Computed values

r2SCAN+U predicts that MgO$_{10}$V$_{4}$ (space group #2) (at 600 kelvin) has a cubic anharmonicity of the forces at classical thermal amplitudes as a percentage of the harmonic term of 20, a percentage contribution of four-phonon processes to the scattering of heat-carrying phonons of 9 and a percentage of lattice thermal conductivity from wave-like tunnelling of 16. r²SCAN gives STi (space group #187) (at 300 kelvin) a cubic anharmonicity of the forces at classical thermal amplitudes as a percentage of the harmonic term of 14, a percentage contribution of four-phonon processes to the scattering of heat-carrying phonons of 7 and a percentage of lattice thermal conductivity from wave-like tunnelling of 0.00. r2SCAN+rVV10 gives PtS$_{2}$ (space group #186) (at 300 kelvin) a cubic anharmonicity of the forces at classical thermal amplitudes as a percentage of the harmonic term of 12, a percentage contribution of four-phonon processes to the scattering of heat-carrying phonons of 6 and a percentage of lattice thermal conductivity from wave-like tunnelling of 0.00. r²SCAN predicts that GeSi$_{3}$Ti$_{4}$ (space group #11) (at 600 kelvin) has a cubic anharmonicity of the forces at classical thermal amplitudes as a percentage of the harmonic term of 19, a percentage contribution of four-phonon processes to the scattering of heat-carrying phonons of 4 and a percentage of lattice thermal conductivity from wave-like tunnelling of 4. r²SCAN gives Na5Gd4Si4O16F (space group I-4) (at 300 K) a cubic anharmonicity of the forces at classical thermal amplitudes as a percentage of the harmonic term of 15, a percentage contribution of four-phonon processes to the scattering of heat-carrying phonons of 22 and a percentage of lattice thermal conductivity from wave-like tunnelling of 38. r²SCAN gives C$_{3}$NTi$_{4}$ (space group #221) (at 300 kelvin) a cubic anharmonicity of the forces at classical thermal amplitudes as a percentage of the harmonic term of 9, a percentage contribution of four-phonon processes to the scattering of heat-carrying phonons of 2 and a percentage of lattice thermal conductivity from wave-like tunnelling of 1. r²SCAN predicts that CuS$_{7}$SiY$_{3}$ (space group #173) (at 300 kelvin) has a cubic anharmonicity of the forces at classical thermal amplitudes as a percentage of the harmonic term of 16, a percentage contribution of four-phonon processes to the scattering of heat-carrying phonons of 6 and a percentage of lattice thermal conductivity from wave-like tunnelling of 10. r²SCAN gives CaO$_{4}$Se (space group #64) (at 300 kelvin) a cubic anharmonicity of the forces at classical thermal amplitudes as a percentage of the harmonic term of 15, a percentage contribution of four-phonon processes to the scattering of heat-carrying phonons of 12 and a percentage of lattice thermal conductivity from wave-like tunnelling of 11. r2SCAN+U gives Ag$_{2}$NiO$_{4}$Pd (space group #10) (at 300 kelvin) a cubic anharmonicity of the forces at classical thermal amplitudes as a percentage of the harmonic term of 16, a percentage contribution of four-phonon processes to the scattering of heat-carrying phonons of 19 and a percentage of lattice thermal conductivity from wave-like tunnelling of 1. r²SCAN gives GdO$_{4}$Ru (space group #15) (at 600 kelvin) a cubic anharmonicity of the forces at classical thermal amplitudes as a percentage of the harmonic term of 22, a percentage contribution of four-phonon processes to the scattering of heat-carrying phonons of 8 and a percentage of lattice thermal conductivity from wave-like tunnelling of 10. r²SCAN gives Li$_{4}$P$_{2}$Sr (space group #166) (at 300 kelvin) a cubic anharmonicity of the forces at classical thermal amplitudes as a percentage of the harmonic term of 19, a percentage contribution of four-phonon processes to the scattering of heat-carrying phonons of 7 and a percentage of lattice thermal conductivity from wave-like tunnelling of 6. r²SCAN gives beta-B$_{4}$HgO$_{7}$ (at 600 kelvin) a cubic anharmonicity of the forces at classical thermal amplitudes as a percentage of the harmonic term of 14, a percentage contribution of four-phonon processes to the scattering of heat-carrying phonons of 13 and a percentage of lattice thermal conductivity from wave-like tunnelling of 22. r2SCAN+U gives Cr$_{3}$O$_{8}$P$_{2}$ (space group #14) (at 600 kelvin) a cubic anharmonicity of the forces at classical thermal amplitudes as a percentage of the harmonic term of 19, a percentage contribution of four-phonon processes to the scattering of heat-carrying phonons of 17 and a percentage of lattice thermal conductivity from wave-like tunnelling of 19. r²SCAN gives Er2Si2O7 (space group C2/m) (at 300 K) a cubic anharmonicity of the forces at classical thermal amplitudes as a percentage of the harmonic term of 13, a percentage contribution of four-phonon processes to the scattering of heat-carrying phonons of 12 and a percentage of lattice thermal conductivity from wave-like tunnelling of 3. r²SCAN gives LiMg$_{2}$N$_{4}$Re (space group #31) (at 600 kelvin) a cubic anharmonicity of the forces at classical thermal amplitudes as a percentage of the harmonic term of 21, a percentage contribution of four-phonon processes to the scattering of heat-carrying phonons of 8 and a percentage of lattice thermal conductivity from wave-like tunnelling of 6. r²SCAN predicts that Al$_{2}$As$_{2}$Ca (space group #166) (at 600 kelvin) has a cubic anharmonicity of the forces at classical thermal amplitudes as a percentage of the harmonic term of 26, a percentage contribution of four-phonon processes to the scattering of heat-carrying phonons of 14 and a percentage of lattice thermal conductivity from wave-like tunnelling of 3.